[r2SCAN+rVV10] Ca8Sb5P (space group I-4): mean Bader basin volume V_Bader of Ca = 15.1 Å³, mean Bader basin volume V_Bader of Sb = 48.4 Å³, mean Bader basin volume V_Bader of P = 40.3 Å³
[r2SCAN+rVV10] Sr2PdSb3 (space group Pmm2): mean Bader basin volume V_Bader of Sr = 20.8 Å³, mean Bader basin volume V_Bader of Pd = 27.8 Å³, mean Bader basin volume V_Bader of Sb = 36.9 Å³